Calculated properties

- VMoO5 (vanadyl molybdate) (#85): r²SCAN+U+rVV10 calculated band gap 1.8 eV; vs expt.: optical gap = 0.9 eV (direct allowed extrapolation, lower of two edges, photoacoustic spectroscopy)
- AgPt3Ca2 (#166): r²SCAN calculated band gap 0.0 eV
- Au4AgBa2Ge3 (#115): r²SCAN calculated band gap 0.0 eV
- LaLu0.75Sc0.25O3 (#62), random solid solution: HSE06 calculated band gap 6.1 eV